Computed values

| crystal | symmetry | functional | remark | result |
|---|---|---|---|---|
| monoclinic LiKSi2O5 | P2_1, No. 4 | r2SCAN meta-GGA | - | E_hull 0.0 meV/atom; cohesive energy (E_coh) 5.69 eV/atom; mass density 2.57 g cm⁻³ |
| monoclinic Ce2LiBr6 | C2/m, No. 12 | r2SCAN+rVV10 | - | E_hull 65 meV/atom; cohesive energy (E_coh) 4.10 eV/atom; mass density 4.59 g cm⁻³ |
| rhombohedral V4Mn3NdO12 | R-3, No. 148 | r2SCAN+U | 4f levels left out | E_hull 30 meV/atom; mass density 5.62 g cm⁻³; non-4f contribution to the total magnetic moment 20.00 μB per formula unit |
| Ba3Zr2S7 | Cmmm | r2SCAN+rVV10 | - | E_hull 78 meV/atom; cohesive energy (E_coh) 5.48 eV/atom; mass density 4.34 g cm⁻³ |